Formula & Space group & Functional & Result \\
\hline
cubic VCu$_3$ & No. 225 & SOGGA11 & volume of the conventional unit cell (Z = 4) 210.8 Å³ \\
simple cubic Sb & - & PBEsol & volume of the conventional unit cell (1 atom) 28.48 Å³ \\
orthorhombic Sr$_3$Bi$_2$Cu$_2$O$_8$ & No. 37 & PBEsol & unit cell volume 921.6 Å³; number of atoms in the cell 60 \\
triclinic C$_{10}$H$_8$FeN$_4$O$_2$ & No. 2 & r²SCAN+rVV10 & conventional cell volume 511.0 Å³; number of atoms in the cell 50 \\